{"formula": "tetragonal AlLuSi", "sg": "No. 109", "xc": "r2SCAN", "volume [Å^3/atom]": 19.2}
{"formula": "monoclinic RhPd2Te6", "sg": "No. 12", "xc": "r2SCAN+rVV10", "density of states at the Fermi level with spin-orbit coupling [per eV per atom]": 0.39}
{"formula": "tetragonal HgK2O2", "sg": "No. 139", "case": "at 300 kelvin", "xc": "r2SCAN", "cubic-to-harmonic force ratio in percent at classical thermal displacements": 23, "percent of heat-carrying phonon scattering due to four-phonon processes": 14, "off-diagonal contribution to lattice thermal conductivity in percent": 4}
{"formula": "orthorhombic MgHF", "sg": "No. 24", "xc": "r2SCAN0", "computed band gap Eg [eV]": 7.26}
{"formula": "hexagonal Ca5P3O12Br", "sg": "No. 176", "xc": "r2SCAN", "splitting of the top two valence bands [eV]": 0.34}
{"formula": "tetragonal AgPdSrSb2", "sg": "No. 119", "xc": "r2SCAN+rVV10", "unsigned quadrupole coupling constant (QCC) of Sb [MHz]": 296, "frequency of the uppermost Sb NQR line [MHz]": 88.9}
{"formula": "triclinic C7H12Cl2O", "sg": "No. 2", "xc": "r2SCAN+rVV10", "E_above_hull [meV/atom]": 129, "cohesive energy [eV per atom]": 4.24, "density ρ [g/cc]": 1.42}
{"formula": "cubic Pd6IrMn", "sg": "No. 225", "xc": "r2SCAN", "average imaginary part of the interband relative permittivity (800–2500 nm)": 49}
{"formula": "hexagonal BeV2C2", "sg": "No. 194", "xc": "r2SCAN", "bulk elastic modulus [GPa]": 240}
{"formula": "orthorhombic Ag2Rh2Mg3", "sg": "No. 65", "xc": "r2SCAN", "ε2^inter(0.5 eV)": 61, "ε2^inter(0.75 eV)": 43, "ε2^inter(1 eV)": 35, "ε2^inter(1.25 eV)": 25, "ε2^inter(1.5 eV)": 18, "ε2^inter(2 eV)": 13}
{"formula": "rhombohedral Sb2Te2Se", "sg": "No. 160", "case": "hole carriers", "xc": "HSE06 with spin–orbit coupling", "Seebeck coefficient (1e+18 cm⁻³ doping, 600 K) [μV/K]": 225, "Seebeck coefficient (1e+19 cm⁻³ doping, 600 K) [μV/K]": 351, "Seebeck coefficient (1e+20 cm⁻³ doping, 600 K) [μV/K]": 198, "Seebeck coefficient (1e+21 cm⁻³ doping, 600 K) [μV/K]": 65}
{"formula": "amorphous Zn46In32Ga22 oxide", "xc": "r2SCAN+rVV10", "remark": "a learned potential made the glass", "density ρ [g/cc]": 5.96}
{"formula": "Ba6Rh2Au", "sg": "C2/m", "xc": "r2SCAN", "n(Ba 5p) per atom summed over filled states": 6.0, "occupied Ba 5p band centre relative to EF [eV]": -14.07, "n(Rh 4d) per atom summed over filled states": 9.1, "occupied Rh 4d band centre relative to EF [eV]": -1.86, "n(Au 5d) per atom summed over filled states": 9.9, "occupied Au 5d band centre relative to EF [eV]": -4.38}
{"formula": "rhombohedral Y8P3Te3S", "sg": "No. 166", "xc": "r2SCAN+rVV10", "yttrium 4d density of states at the Fermi energy per eV per yttrium atom": 0.61, "phosphorus 3p density of states at the Fermi energy per eV per phosphorus atom": 0.067, "tellurium 5s density of states at the Fermi energy per eV per tellurium atom": 0.005, "tellurium 5p density of states at the Fermi energy per eV per tellurium atom": 0.083, "sulfur 3p density of states at the Fermi energy per eV per sulfur atom": 0.037}
{"formula": "monoclinic SiS2", "sg": "No. 5", "xc": "r2SCAN+rVV10 shifted to the HSE06 gap", "refractive index along the b axis at 589 nm": 2.16, "refractive index at 589 nm at 21° to the c axis": 2.20, "RI at 589 nm (vibration direction 46° from a)": 2.26}
{"formula": "triclinic C13H12HgN8", "sg": "No. 2", "xc": "r2SCAN+rVV10 shifted to the HSE06 gap", "photon energy at which the direct absorption coefficient reaches 1 μm⁻¹ [eV]": 2.83, "computed absorption onset relative to the band gap [eV]": 0.04, "photon energy at which the direct absorption coefficient reaches 10 μm⁻¹ [eV]": 3.30, "α_direct at λ = 589 nm [per μm]": 0.00, "η_max of an ideal 0.5 μm thick solar cell (direct transitions only) [%]": 6.4}
{"formula": "low-BaSi2O5", "case": "C on the O site, Wyckoff 4c, x = 0.34, y = 0.25, z = 0.04, in the chemical potential limit that most favors the defect", "xc": "r2SCAN with HSE06 band edges", "remark": "further charges may be stable", "defect formation energy at the valence band maximum (q = +2) [eV]": 2.33, "defect formation energy at the valence band maximum (q = +1) [eV]": 3.20, "defect formation energy at the valence band maximum (q = 0) [eV]": 4.01, "defect formation energy at the valence band maximum (q = -1) [eV]": 7.65, "defect formation energy at the valence band maximum (q = -2) [eV]": 12.72}
{"formula": "cubic Sn2Au", "sg": "No. 225", "xc": "SevenNet-l3i5 (machine-learned potential)", "ΔHf [eV per atom]": -0.11, "measured": "Sn2Au (ε, Pbca): formation enthalpy = -42.43 kJ/mol (273 K)"}
{"formula": "tetragonal BaS3", "sg": "No. 113", "case": "hole carriers", "xc": "r2SCAN with spin–orbit coupling", "Seebeck coefficient (1e+18 cm⁻³ doping, 900 K) [μV/K]": 777, "Seebeck coefficient (1e+19 cm⁻³ doping, 900 K) [μV/K]": 578, "Seebeck coefficient (1e+20 cm⁻³ doping, 900 K) [μV/K]": 382, "Seebeck coefficient (1e+21 cm⁻³ doping, 900 K) [μV/K]": 196}
{"formula": "monoclinic MoGdO4Cl", "sg": "No. 12", "xc": "HSE06", "Λ at κ_cum/κL = 0.5 (HSE06 phonon BTE, 300 K) [nm]": 12.9, "relative contribution of four-phonon processes to the scattering of heat-carrying modes at 300 K, from the Boltzmann transport equation with HSE06 [%]": 19.4}
{"formula": "monoclinic C12H18BaN8O10", "sg": "No. 5", "xc": "r2SCAN and r2SCAN+rVV10", "static k value": 4.8}
{"formula": "orthorhombic TiZn2ON2", "sg": "No. 36", "case": "vacancy-mediated Zn self-diffusion, ion charge: 2, path: the easiest that leads in all three directions", "xc": "r2SCAN on a learned potential's paths", "activation energy for migration in all three dimensions [eV]": 1.39}
{"formula": "monoclinic CdCuK2SiAs3", "sg": "No. 6", "xc": "r2SCAN+rVV10", "volume [Å^3/atom]": 29.2}
{"formula": "RbK2Al3F12", "sg": "R-3m", "xc": "r2SCAN", "ΔHf [eV per atom]": -3.62}
{"formula": "tetragonal TiOF", "sg": "No. 123", "xc": "r2SCAN", "volume [Å^3/atom]": 10.7}
{"formula": "monoclinic SmRbP4O12", "sg": "No. 15", "xc": "r2SCAN", "stiffness matrix element C44 [GPa]": 36.0, "stiffness matrix element C55 [GPa]": 29.5, "stiffness matrix element C66 [GPa]": 25.0, "stiffness matrix element C15 [GPa]": 0.0, "stiffness matrix element C25 [GPa]": 4.7, "stiffness matrix element C35 [GPa]": 1.0}
{"formula": "orthorhombic CuNa2H3", "sg": "No. 64", "xc": "HSE06", "computed band gap Eg [eV]": 3.65}
{"formula": "tetragonal InPt2TiCa", "sg": "No. 119", "xc": "PET-MAD-S 1.6 (machine-learned potential)", "minimum optical phonon frequency ω_min at the Γ point (imaginary modes negative) [cm⁻¹]": 79.17}
{"formula": "orthorhombic CaSr3S4", "sg": "No. 65", "xc": "r2SCAN+rVV10", "computed lowest direct bandgap [eV]": 2.80}
{"formula": "Lu2Sc2Si2C", "sg": "I4/mmm", "xc": "r2SCAN", "volume [Å^3/atom]": 19.7}
{"formula": "tetragonal Hf5N4", "sg": "No. 87", "case": "(100) face, t_film = 3.5 Å", "xc": "BLYP", "WF [eV]": 2.08}
{"formula": "orthorhombic K2TeOF4", "sg": "No. 63", "xc": "r2SCAN", "density ρ [g/cc]": 3.53}